First-principles data

GeBi<sub>4</sub>Te<sub>7</sub> (P-3m1, #164)
functional: rev-vdW-DF2
unit cell volume: 400.2 Å³
number of formula units Z: 1

Ba<sub>6</sub>Bi<sub>2</sub>O<sub>11</sub> (P1, #1)
functional: DFT-r2SCAN
unit cell volume: 353.4 Å³
number of formula units Z: 1
volume per atom: 18.60 Å³

SrCr<sub>2</sub>O<sub>5</sub> (C2/m, #12)
functional: PBE+U
volume of the unit cell (48 atoms): 583.2 Å³

Rb<sub>2</sub>CuAuC<sub>4</sub> (Pmmm, #47)
functional: Hartree-Fock+SOC
cell volume: 240.4 Å³
number of atoms in the cell: 8